Simulation summary

crystal, symmetry, system, theory, remark, result
Cd4P2I3, Pbca, -, r2SCAN-L, -, calculated band gap 1.71 eV
AgYSi, P6_3/mmc, -, DFT (r2SCAN), -, atomic volume 20.7 Å³ per atom
Ga3PdMg2, Pmm2, -, DFT (r2SCAN), -, C11 73.4 GPa; C12 58.0 GPa; C13 20.2 GPa; C22 131 GPa; C23 85.9 GPa; C33 170 GPa
A15 vanadium-gallium, -, -, DFT (r2SCAN), -, largest local spin moment inside an integration sphere 1.19 Bohr magnetons
AlMoNb4, P4/mmm, -, DFT-PBEsol, -, lowest optical-branch frequency at the BZ center (negative for an imaginary mode) 97.63 cm^-1; ab-plane electron-phonon resistivity at 300 K 16.57 micro-ohm cm; c-axis ρe-ph at 300 K 38.18 micro-ohm cm; electron-phonon mass enhancement parameter λ 0.370; electronic mean free path at T = 300 K 6.993 nm
CaIn8Bi6, R-3, -, r2SCAN+rVV10, -, main component Vzz of the EFG tensor at Ca 0.76 ×10²¹ V/m²; asymmetry parameter η of the Ca EFG tensor 0.00; modulus of the calcium nuclear quadrupole coupling e²Qq/h 0.746 MHz; highest pure quadrupole resonance frequency of calcium 0.160 MHz; main component Vzz of the EFG tensor at Bi -21.9 ×10²¹ V/m²; asymmetry parameter η of the Bi EFG tensor 0.31
R-3m Sr2NI(10-14) on Pnma BaSi2O5(100), -, -, r2SCAN+rVV10, -, ideal work of separation (W_sep) 0.599 J m⁻²; shortest interatomic distance across the interface 2.62 Å; interface dipole Δ 1.59 eV
MgZr3, Pmmm, -, optB86b-vdW, -, atomic volume 22.2 Å³ per atom
InMo2Ti, P4/nmm, -, DFT (r2SCAN), -, ρ_calc 8.28 g/cc; formation energy ΔEcp relative to the most competing phases 61 meV per atom; atomization energy per atom 4.71 eV per atom; density of states at the Fermi level 0.59 per eV per atom
GaIn7O12, C2/c, Si_Ga, hybrid DFT (HSE06), -, donor level (+1/0) above Ev 2.63 eV; donor level (+1/0) below Ec 0.02 eV
Pd7ZrSb2, I4/mmm, -, DFT (r2SCAN), -, calculated band-gap energy (incl. SOC) 0.00 eV
"cubic NaCl(110)/orthorhombic TlI(001) interface, coincidence cell 2", -, -, r2SCAN+rVV10 with HSE06 band edges, -, VBO (NaCl relative to TlI) -2.13 eV; CBO (NaCl relative to TlI) 2.31 eV
RhMo3, Pm-3n, -, DFT-PBEsol, -, "ν (Hill average) 0.334; speed of sound (longitudinal, polycrystalline) 6.296 km/s; polycrystalline transverse sound velocity 3.146 km/s; θD from the mean sound velocity 426.4 K"
FeRh6Pt, P-6m2, -, DFT (r2SCAN), -, largest local spin moment inside an integration sphere 3.49 Bohr magnetons
Cd3HgTe4, I-42m, "Li_Cd, 2b site (0, 0, 0.5), under growth conditions most favorable to the defect", r2SCAN+rVV10 with HSE06 band edges, -, formation energy ΔEf with the Fermi level at the center of the bandgap 0.25 eV
CdRbCO3F, P-6m2, -, r2SCAN+D3(BJ), doubtful, hole effective mass mh* harmonically averaged over directions 5.447 mₑ